Computed values

ordered W0.5Mo0.5 (#227) / GGA-PBEsol / cell volume 248.4 Å³ / number of atoms in the cell 16 / volume per atom 15.52 Å³
H2InBr5 (#1) / HSE06+D3(BJ) / cell volume V 223.4 Å³ / number of formula units Z 1 / volume per atom 27.92 Å³
AgAlW2O8 (#13) / PET-MAD-S 1.6+D3(BJ) (machine-learned potential) / volume of the conventional unit cell 272.8 Å³ / number of atoms in the cell 24
LaSc5Ru6 (#71) / r²SCAN / unit cell volume 408.7 Å³ / number of formula units Z 2
CaMg14Sn (#38) / r²SCAN / unit cell volume 751.7 Å³ / number of formula units Z 2 / volume per atom 23.49 Å³
TaHf2NbSi4 (#47) / r²SCAN / volume of the conventional unit cell 131.9 Å³ / number of formula units Z 1
Cd2ScGe (#123) / PET-OMat-S (machine-learned potential) / conventional cell volume 81.97 Å³ / number of formula units Z 1 / volume per atom 20.49 Å³
Ti2Si3Se (#63) / r2SCAN+rVV10 / volume of the conventional unit cell (24 atoms) 362.9 Å³
Ba2Zn6In (#164) / LDA / volume of the conventional unit cell 187.0 Å³ / number of formula units Z 1 / volume per atom 20.78 Å³
BaCuGaSi2 (#119) / r²SCAN / unit-cell volume (10 atoms) 198.3 Å³
Li2Al2Ta2O9 (#165) / r²SCAN / unit cell volume 291.6 Å³ / number of atoms in the cell 30
rock-salt GaTe (Fm-3m) / MS2 / unit cell volume (Z = 4) 193.0 Å³
La2Co2S5 (Pnma) / r2SCAN+rVV10 / cell volume V 764.6 Å³ / number of formula units Z 4
Ag2HgGeSe3S (#31) / r2SCAN+rVV10 / unit cell volume 401.4 Å³ / number of atoms in the cell 16
B3 BeTe / rSCAN / cell volume (Z = 4) 181.0 Å³
CsRb2TaS2Se2 (#42) / GGA-PBEsol / volume of the unit cell (32 atoms) 1110 Å³
elpasolite Cs2AgSbCl6 / WC / volume of the unit cell (Z = 4) 1170 Å³
Pb2SnClF5 (#99) / HSE06+D3 / cell volume 154.4 Å³ / number of atoms in the cell 9 / volume per atom 17.16 Å³
CaHg5 (#191) / GGA-PBEsol / unit cell volume 151.9 Å³ / number of atoms in the cell 6
Fe5Pb (#164) / GGA-PBEsol / conventional cell volume 78.14 Å³ / number of atoms in the cell 6
Cs2MgPbSe3S (#8) / SevenNet-l3i5 (machine-learned potential) / conventional cell volume (Z = 2) 571.5 Å³
ordered WSe0.5Te1.5 (#156) / LDA / unit cell volume (6 atoms) 136.1 Å³
BaCa3Se4 (Cmmm) / MACE-MPA-0 (machine-learned potential) / unit cell volume (16 atoms) 470.6 Å³ / volume per atom 29.42 Å³
CSi4 (#5) / GGA-PBEsol / volume of the conventional unit cell (20 atoms) 307.8 Å³